Simulation summary

crystal & space group & case & theory & remark & result \\
\hline
orthorhombic CuTe (001)/rhombohedral GeTe (11-20) junction & - & - & r2SCAN+rVV10 & this method failed a lab check: work of separation & ideal work of separation (W$_{sep}$) 0.277 J m⁻² \\
orthorhombic Rh-Cu-Zn compound Rh$_{6}$CuZn$_{5}$ & Immm & - & r2SCAN & - & free-carrier plasma energy without interband screening 5.31 eV; lowest principal unscreened plasma frequency 4.97 eV; position of the lowest plasmon resonance 19.19 eV; plasmonic figure of merit −ε′/ε″ at 633 nm 0.18; total solar absorptance of an opaque surface 33 %; daylight transmission at 10 nm thickness 31 % \\
tetragonal strontium calcium palladium arsenide Sr$_{2}$CaPd$_{3}$As$_{4}$ & P-4m2 & - & r2SCAN & - & mean Bader charge on strontium atoms 1.44 e; mean Bader charge on calcium atoms 1.35 e; mean Bader charge on palladium atoms -0.48 e; mean Bader charge on arsenic atoms -0.70 e \\
orthorhombic sodium lithium zinc fluoride NaLiZnF$_{4}$ & Cmcm & - & r2SCAN & - & minimum Li–F interatomic distance 1.83 Å; minimum Zn–F interatomic distance 1.88 Å; minimum Na–F interatomic distance 2.26 Å \\
cubic Gd-Cu compound GdCu$_{5}$ & F-43m & - & r2SCAN & - & Gd 5d orbital occupancy per atom 2.7; band center ε_5d − E$_{F}$ of occupied Gd states -2.76 eV; Gd 4f orbital occupancy per atom 7.1; band center ε_4f − E$_{F}$ of occupied Gd states -4.94 eV; Cu 3d orbital occupancy per atom 9.7; band center ε_3d − E$_{F}$ of occupied Cu states -3.07 eV \\
Ti3O3N2 & Cmcm & Cr on Ti's site, site 8f at 0 0.14 0.55 & r2SCAN with HSE06 band edges & - & (1+/2+) double donor level above the valence band 0.64 eV; (1+/2+) double donor level below the conduction band 2.10 eV; (0/1+) donor level above the valence band 1.04 eV; (0/1+) donor level below the conduction band 1.69 eV; (1-/0) acceptor level above the valence band 1.36 eV; (1-/0) acceptor level below the conduction band 1.37 eV \\
orthorhombic AlOCl (aluminum oxychloride) & Pmmn & n-type carriers & r2SCAN + spin-orbit coupling & - & absolute Seebeck coefficient S(T = 300 K) at doping level N = 1e+18 cm⁻³ -376 μV K⁻¹; absolute Seebeck coefficient S(T = 300 K) at doping level N = 1e+19 cm⁻³ -188 μV K⁻¹; absolute Seebeck coefficient S(T = 300 K) at doping level N = 1e+20 cm⁻³ -56 μV K⁻¹ \\
tetragonal NpMgPd6 & P4/mmm & - & r2SCAN & - & g(E$_{F}$) 0.46 per eV per atom \\
orthorhombic yttrium scandium oxide Y$_{3}$ScO$_{6}$ & Cmc2$_{1}$ & - & r2SCAN & signs depend on the cell's orientation & electronic EO coefficient r$_{33}$^el 0.98 pm/V; electronic EO coefficient r$_{13}$^el -0.88 pm/V; electronic EO coefficient r$_{51}$^el -0.84 pm/V; electronic EO coefficient r$_{42}$^el -0.43 pm/V; electronic EO coefficient r$_{23}$^el -0.46 pm/V \\
tetragonal Hf-Rh-Pt-Au compound HfRhPtAu & I-4m2 & - & r2SCAN & - & absorption cross section per unit volume of a small sphere in water from 400 to 700 nm 12 μm²/μm³; absorption cross section per unit volume of a small sphere in water from 700 to 1350 nm 4.3 μm²/μm³ \\
rhombohedral V-Zn compound V$_{6}$Zn & R-3 & - & r2SCAN + spin-orbit coupling & - & orbital magnetic moment of vanadium with spins along c -0.010 Bohr magnetons; V orbital magnetic moment (spin quantization axis along a) -0.010 Bohr magnetons \\
monoclinic C$_{14}$H$_{12}$F$_{2}$MnO$_{6}$ & P2$_{1}$/c & - & r2SCAN+rVV10 & - & bulk modulus B 21 GPa \\